Pb6SSe5 [C2/m] | r2SCAN | unit cell volume (24 atoms): 696.1 Å³
sodium silver selenide (NaAgSe) [Pnma] | r²SCAN+rVV10 | volume of the conventional unit cell (Z = 4): 250.7 Å³ | volume per atom: 20.89 Å³
Ba-Ag-Sn compound BaAg3Sn [Fmm2] | HSEsol | unit cell volume: 508.6 Å³ | number of formula units Z: 4 | volume per atom: 25.43 Å³
gold indium selenide (AuInSe2) [I-42m] | r²SCAN+rVV10 | cell volume V (Z = 4): 443.2 Å³
B20 cobalt monosilicide [P2_13] | PBE | cell volume: 86.82 Å³ | number of atoms in the cell: 8
Ta-W compound Ta5W4 [P-3m1] | AM05 | volume of the unit cell (Z = 1): 149.9 Å³ | volume per atom: 16.66 Å³
Zr2Ni3Si4 [Cmce] | r2SCAN | cell volume: 486.7 Å³ | number of formula units Z: 4
ScAlN2 [Pmmn] | PBEsol | unit cell volume: 78.53 Å³ | number of formula units Z: 2